Calculations on a Ba3CaSi2(010) slab [Ibam, No. 72] (Ba termination above Si, from the bulk band edges) with r2SCAN meta-GGA yield a surface ionization energy of 1.8 eV.
With r2SCAN + SOC, we obtain for electrons in LiAlGe [F-43m] (remark: The undoped crystal's own electrons and holes change the coefficient by 10 μV/K or more up to 10¹⁸ per cm³ at 300 K, up to 10¹⁹ at 600 K and up to 10²⁰ at 900 K, and the second set's often at heavier doping and lower temperature too. Those values, of which some even have their sign reversed, hang on the gap, and on giving electrons and holes the same relaxation time. r2SCAN usually makes a gap too narrow. HSE06 gives these bands a gap of 0.35 eV) a Seebeck coefficient at 300 K (doping 1e+18 per cm³) of -412 μV/K, a Seebeck coefficient at 300 K (doping 1e+19 per cm³) of -238 μV/K, a Seebeck coefficient at 300 K (doping 1e+20 per cm³) of -83 μV/K and a Seebeck coefficient at 300 K (doping 1e+21 per cm³) of -22 μV/K.
Calculations on Co3Ni2 [R-3m] with r2SCAN + SOC yield an orbital moments (spins along c, Ni) of 0.048 μB and an orbital moments (spins along a, Ni) of 0.045 μB.
With r2SCAN+U, we obtain for the neutral point defect v_La in CaLaFeVO6 [Pc, No. 7] (La-rich conditions) a change of net moment of 1 μB.
Calculations on CuNiMoO5 [C2/c] with r2SCAN meta-GGA yield a largest altermagnetic splitting of 0.24 eV, a mean altermagnetic splitting of 0.059 eV and a lead of the best altermagnetic order over the best other of 5.4 meV per magnetic atom.
Calculations on Bi4SnS7 [P-3m1, No. 164] with HSE06 + SOC yield a undoped carriers of each sign (300 K) of 2.3e+15 per cm³, a undoped carriers of each sign (600 K) of 8.8e+17 per cm³ and a undoped carriers of each sign (900 K) of 7.6e+18 per cm³.
Calculations on Ba2Au3Sn4Ge [P-4m2, No. 115] with r2SCAN meta-GGA yield a field gradient Vzz (Ba) of -3.61 ×10²¹ V/m², a field gradient's asymmetry (Ba) of 0.54, a quadrupole coupling size (Ba) of 20.6 MHz, a highest NQR line (Ba) of 10.8 MHz, a field gradient Vzz (Ge) of -10.6 ×10²¹ V/m² and a field gradient's asymmetry (Ge) of 0.00.
With GGA-PBEsol, we obtain for a Ti13Ni2(010) slab [P-1, No. 2] (12.8 Å thick) a surface energy of 2.2 J/m².
With r2SCAN meta-GGA, we obtain for Ba3LaPt2O9 [C2/c, No. 15] a nearest neighbours (Pt–O) of 1.96 Å, a nearest neighbours (La–O) of 2.31 Å and a nearest neighbours (Ba–O) of 2.71 Å.
With r2SCAN meta-GGA, we obtain for Ir4AgCu [Amm2] (+2.4% uniaxial strain along [010], other dimensions held) a mean distance to the nearest neighbour of 2.639 Å, a shortest distance from Ag to its first shell of neighbours of 2.702 Å and a longest distance from Ag to its first shell of neighbours of 2.836 Å.
Calculations on CsDyCdTe3 [Cmcm] with r2SCAN+rVV10 yield a mean phonon frequency (Cs) of 53 cm-1, a mean phonon frequency (Dy) of 87 cm-1, a mean phonon frequency (Cd) of 100 cm-1 and a mean phonon frequency (Te) of 98 cm-1.
With r2SCAN meta-GGA, we obtain for Li2ZnS2 [P3m1] an energy above hull of 42 meV/atom, a cohesive energy of 3.36 eV/atom and a density of 2.88 g/cm³.